Calculated properties

Task: estimate the rev-vdW-DF2 result for Mg2SCl2 [P-3m1].
Answer: shear modulus (Hill average) 18.76 GPa, Young's modulus (Hill average) 47.21 GPa, elastic constant C11 97.67 GPa, elastic constant C12 24.32 GPa and elastic constant C13 11.45 GPa

Task: estimate the EAM (force field) result for Pt4Pd5Au3 [Cm].
Answer: shear modulus (Hill average) 47.15 GPa, Young's modulus (Hill average) 131.7 GPa, highest zone-centre vibration of the computed cell 199.2 cm⁻¹, energy of mixing from PtPd2 and PtAu2 in the P-3m1 structure -10.75 meV/atom, Poisson's ratio (Hill average) 0.397 and longitudinal speed of sound in a polycrystal 3.997 km/s

Q: What does SevenNet-0 (machine-learned potential) give for MgV2Ir3 [P4/mmm]?
A: The shear modulus (Hill average) is 57.74 GPa, the Young's modulus (Hill average) is 160.3 GPa, the elastic constant C11 is 297.6 GPa, the elastic constant C12 is 180.2 GPa, the elastic constant C13 is 221.6 GPa and the elastic constant C33 is 331.0 GPa.

Q: What does PET-OMat-S (machine-learned potential) give for CuPbSiP3 [Cm]?
A: The shear modulus (Hill average) is 29.98 GPa, the Young's modulus (Hill average) is 78.43 GPa, the Poisson's ratio (Hill average) is 0.308, the longitudinal speed of sound in a polycrystal is 4.604 km/s, the transverse speed of sound in a polycrystal is 2.424 km/s and the elastic Debye temperature is 291.3 K.

Task: estimate the PET-OMAD-S (machine-learned potential) result for PbGe3Si [Imm2].
Answer: shear modulus (Hill average) 21.89 GPa, Young's modulus (Hill average) 57.92 GPa, Poisson's ratio (Hill average) 0.323, longitudinal speed of sound in a polycrystal 3.759 km/s, transverse speed of sound in a polycrystal 1.921 km/s and elastic Debye temperature 218.0 K

Task: estimate the DFT-LDA result for RbZnAs [P-6m2].
Answer: shear modulus (Hill average) 28.28 GPa, Young's modulus (Hill average) 69.59 GPa, elastic constant C11 103.5 GPa, elastic constant C12 32.53 GPa and elastic constant C13 15.78 GPa

Task: estimate the MACE-MPA-0 (machine-learned potential) result for CsRb5Au2Br4 [C2/m].
Answer: shear modulus (Hill average) 6.31 GPa, Young's modulus (Hill average) 16.10 GPa, highest zone-centre vibration of the computed cell 88.92 cm⁻¹, energy of mixing from Rb3AuBr2 and Cs3AuBr2 in the Immm structure 1.489 meV/atom, Poisson's ratio (Hill average) 0.276 and longitudinal speed of sound in a polycrystal 2.239 km/s

Q: What does PET-OMAD-S (machine-learned potential) give for ZnAl2Se3Te [P1]?
A: The shear modulus (Hill average) is 24.03 GPa, the Young's modulus (Hill average) is 59.75 GPa, the Poisson's ratio (Hill average) is 0.243, the longitudinal speed of sound in a polycrystal is 3.940 km/s, the transverse speed of sound in a polycrystal is 2.296 km/s and the elastic Debye temperature is 258.7 K.

Q: What does PET-OMAD-S (machine-learned potential) give for ZnTiN2 [I-42d]?
A: The shear modulus (Hill average) is 54.48 GPa, the Young's modulus (Hill average) is 147.2 GPa, the elastic constant C11 is 210.7 GPa, the elastic constant C12 is 134.0 GPa, the elastic constant C13 is 143.0 GPa and the elastic constant C33 is 218.9 GPa.

Task: estimate the DFT (PBEsol) result for Mg2LuTaO6 [R3].
Answer: shear modulus (Hill average) 82.48 GPa, Young's modulus (Hill average) 210.3 GPa, elastic constant C11 282.1 GPa, elastic constant C12 119.6 GPa and elastic constant C13 91.42 GPa

Q: What does PET-OMat-S (machine-learned potential) give for Cs2TeCl4Br2 [I4/mmm]?
A: The shear modulus (Hill average) is 4.80 GPa, the Young's modulus (Hill average) is 11.95 GPa, the elastic constant C11 is 13.94 GPa, the elastic constant C12 is 4.44 GPa, the elastic constant C13 is 5.25 GPa and the elastic constant C33 is 12.64 GPa.

Q: What does DFT (PBEsol) give for In3Ga2As2Sb3 [I-4m2]?
A: The shear modulus (Hill average) is 24.53 GPa, the Young's modulus (Hill average) is 63.32 GPa, the elastic constant C11 is 85.11 GPa, the elastic constant C12 is 27.10 GPa, the elastic constant C13 is 38.96 GPa and the elastic constant C33 is 72.95 GPa.